When HfPo in Fm-3m is calculated with DFT-PBEsol, the conventional cell volume (8 atoms) is 210.3 Å³ and the volume per atom is 26.28 Å³.

We ran revPBE on ZrHfSe4 in P-4m2 and found that its unit cell volume is 147.3 Å³, its number of formula units Z is 1 and its volume per atom is 24.54 Å³.

When Ga4Cl7 in R-3m is calculated with DFT-PBEsol, the conventional cell volume (hexagonal axes, Z = 6) is 1704 Å³ and the volume per atom is 25.81 Å³.

When LuAg2In in Fm-3m is calculated with PET-OMAD-S (machine-learned potential), the unit cell volume (Z = 4) is 317.5 Å³.

When V12Cr in I4/m is calculated with DFT-PBE, the volume of the unit cell is 345.3 Å³ and the number of atoms in the cell is 26.

When PbGe4C in P3m1 is calculated with PET-MAD-S 1.6 (machine-learned potential), the cell volume (6 atoms) is 126.9 Å³.

We ran DFT (r2SCAN) on BeHg3S2Te2 in R3m and found that its cell volume V (hexagonal axes) is 655.7 Å³, its number of atoms in the cell is 24 and its volume per atom is 27.32 Å³.

We ran DFT (r2SCAN) on FrCsPtH2 in I4mm and found that its volume of the unit cell (10 atoms) is 271.0 Å³ and its volume per atom is 27.10 Å³.

When Fe2Ni in P-3m1 is calculated with PET-OMat-S (machine-learned potential), the conventional cell volume (3 atoms) is 34.35 Å³ and the volume per atom is 11.45 Å³.

When HgZn3Te4 in Amm2 is calculated with Stillinger-Weber (force field), the unit cell volume (16 atoms) is 473.8 Å³.

When FePd in R-3m is calculated with DFT-PBEsol, the volume of the conventional unit cell (hexagonal axes) is 79.53 Å³, the number of atoms in the cell is 6 and the volume per atom is 13.25 Å³.

We ran DFT (r2SCAN) on cubic GeSe and found that its volume of the conventional unit cell is 177.6 Å³, its number of formula units Z is 4 and its volume per atom is 22.20 Å³.

We ran DFT (r2SCAN) on Ti3Zn3O in Fd-3m and found that its unit cell volume is 1481 Å³ and its number of formula units Z is 16.

When FeMoBr2Cl4 in C2/c is calculated with r²SCAN+U+rVV10, the unit cell volume is 812.8 Å³ and the number of formula units Z is 4.

When Nb3TeI7 in P3m1 is calculated with HSE06+D3, the cell volume V (11 atoms) is 327.8 Å³.

When CuSi2P3 in Cc is calculated with hybrid DFT (HSE06), the cell volume (Z = 4) is 430.6 Å³.

When MgHgZn2S4 in I-42m is calculated with r²SCANh, the unit cell volume (16 atoms) is 347.8 Å³.

When Ag7Te4 in P1 is calculated with r²SCAN+rVV10, the unit cell volume is 255.9 Å³, the number of atoms in the cell is 11 and the volume per atom is 23.26 Å³.

We ran DFT (r2SCAN) on Sc3Zr3TaN8 in R-3m and found that its volume of the conventional unit cell (hexagonal axes) is 550.4 Å³ and its number of formula units Z is 3.

When Mn6InSn in P-6m2 is calculated with PET-OMat-S (machine-learned potential) (remark: not the ground state), the unit cell volume (8 atoms) is 112.7 Å³ and the volume per atom is 14.09 Å³.

We ran DFT-PBEsol on Ba2Bi2O5 in P4/mmm and found that its unit cell volume is 159.8 Å³, its number of atoms in the cell is 9 and its volume per atom is 17.76 Å³.

We ran DFT-PBEsol on MoPt2Co in P4/mmm and found that its unit-cell volume is 55.73 Å³ and its number of formula units Z is 1.

When NbS2 in P4_2/mnm is calculated with DFT-PBEsol, the conventional cell volume is 118.7 Å³, the number of formula units Z is 2 and the volume per atom is 19.79 Å³.

When TeSe in P1 is calculated with PET-OMAD-S (machine-learned potential), the conventional cell volume (Z = 3) is 164.9 Å³.